According to r²SCAN+rVV10, Fm-3m erbium arsenide (100) grown on Fm-3m terbium arsenide (100) has an ideal work of separation of 1.89 J/m2, a d_min (film–substrate) of 2.87 Å and a contact potential difference Φ(film) − Φ(substrate) of 0.114 eV.

At the DFT-r2SCAN level, a N substitutional on O in MgO (magnesium oxide) (remark: N_O(+4) may not be converged) shows a (+4/+3) transition level above the valence band of -0.62 eV.

At the DFT-r2SCAN level, Sr2Ag3AuSn4 intermetallic [P-4m2] shows an Ag 4d orbital occupancy per atom of 9.8, a normalized first moment of the occupied Ag 4d projected density of states about E_F of -5.23 eV, an Au 5d orbital occupancy per atom of 9.7, a normalized first moment of the occupied Au 5d projected density of states about E_F of -4.77 eV, a Sn 5s orbital occupancy per atom of 1.6 and a normalized first moment of the occupied Sn 5s projected density of states about E_F of -7.33 eV.

According to r²SCAN with HSE06 band edges, a Cs-site vacancy in TaCsB2O6 [Pmn21] (remark: further charges may be stable) has a ZPL energy for electron capture by the 0 charge state of 3.63 eV, a structural relaxation energy after a defect of charge 0 captures an electron of 1.54 eV, a mean phonon energy E_ph for capture of an electron by the 0 charge state of 68 meV, a configuration-coordinate crossing-point barrier for electron capture by the 0 charge state of 0.71 eV, an E_em (radiative e⁻ capture, initial charge 0) of 2.09 eV and an emission FWHM at 300 K for electron capture in charge state 0 of 0.82 eV.